First-principles data

Task: estimate the PET-MAD-S 1.6 (machine-learned potential) result for AuInSe2 (P3m1, no. 156).
Answer: volume of the conventional unit cell 112.3 Å³ and number of atoms in the cell 4

Q: What does rVV10 give for Ta2AgBr12 (P-1)?
A: The unit cell volume is 448.4 Å³ and the number of atoms in the cell is 15.